Task: estimate the r2SCAN+U result for Cr5Ba5O14 [C2/m].
Answer: elastic constant C44 42.8 GPa, elastic constant C55 43.0 GPa, elastic constant C66 57.9 GPa, elastic constant C15 2.4 GPa, elastic constant C25 -0.8 GPa and elastic constant C35 0.2 GPa

Q: What does HSE12s give for In4SeS [Amm2]?
A: The N(E) within ~0.4 eV of E_F is 0.209 states/eV per atom.